First-principles data

Q: What does DFT (r2SCAN) give for CaFe2C2 [I4/mmm]?
A: The unit cell volume (10 atoms) is 117.6 Å³ and the volume per atom is 11.76 Å³.

Task: estimate the hybrid DFT (HSE06) result for CrGaNb2O8 [C2/m].
Answer: volume of the unit cell (Z = 2) 302.9 Å³